{"formula": "fluorite-type magnesium difluoride", "xc": "vdW-DF-cx", "unit cell volume [Å³]": 124.8, "number of atoms in the cell": 12}
{"formula": "YRh2Ga2C", "sg": "Fmmm", "xc": "PBEsol", "unit cell volume [Å³]": 394.0, "number of atoms in the cell": 24}
{"formula": "α-MgH2", "sg": "P42/mnm", "xc": "MS2", "cell volume (6 atoms) [Å³]": 59.52}
{"formula": "scandium strontium niobium oxide (ScSr2NbO6)", "sg": "P4/mmm", "xc": "PBEsol", "unit cell volume [Å³]": 131.4, "number of atoms in the cell": 10}
{"formula": "titania", "sg": "Fd-3m", "xc": "PBEsol", "cell volume [Å³]": 577.5, "number of formula units Z": 8}
{"formula": "intermetallic YZn2", "sg": "Fd-3m", "xc": "r2SCAN", "unit cell volume (Z = 8) [Å³]": 451.4}
{"formula": "NiAs-type ZrTe", "sg": "P63/mmc", "xc": "OFR2", "cell volume [Å³]": 94.13, "number of formula units Z": 2}
{"formula": "magnesium zinc telluride (MgZn3Te4)", "sg": "R3m", "xc": "MACE-MPA-0+D3(BJ) (machine-learned potential)", "cell volume V (hexagonal axes) [Å³]": 714.2, "number of formula units Z": 3}
{"formula": "intermetallic ScTiIn", "sg": "Cmcm", "xc": "HISS", "volume of the conventional unit cell (Z = 4) [Å³]": 257.1}
{"formula": "thallium strontium bromide (TlSrBr3)", "sg": "R3c", "xc": "r2SCAN", "unit cell volume (hexagonal axes, 30 atoms) [Å³]": 1176}
{"formula": "V2CN", "sg": "P63/mmc", "xc": "r2SCAN", "cell volume (8 atoms) [Å³]": 70.96}
{"formula": "barium ruthenium zinc antimonide (BaRuZnSb2)", "sg": "P4/nmm", "xc": "r2SCAN", "volume of the conventional unit cell [Å³]": 263.3, "number of formula units Z": 2, "volume per atom [Å³]": 26.33}
{"formula": "TaNbN", "sg": "P4/nmm", "xc": "r2SCAN", "unit cell volume (Z = 2) [Å³]": 78.54}
{"formula": "lithium tungsten oxide (Li2W4O13)", "sg": "C2", "xc": "r2SCAN", "cell volume V (Z = 2) [Å³]": 487.2}
{"formula": "K2OsO2Cl4", "sg": "I4/mmm", "xc": "r2SCAN", "unit cell volume (Z = 2) [Å³]": 426.6, "volume per atom [Å³]": 23.70}
{"formula": "intermetallic Ti12Co14Al33", "sg": "P4/mmm", "xc": "r2SCAN", "volume of the conventional unit cell [Å³]": 810.1, "number of atoms in the cell": 59, "volume per atom [Å³]": 13.73}